r2SCAN run on Rh5Ni5Cr2 (#12) finished: states at the Fermi level per eV per atom of its element (Cr 3d) = 0.83, states at the Fermi level per eV per atom of its element (Ni 3d) = 1.01, states at the Fermi level per eV per atom of its element (Rh 4d) = 0.88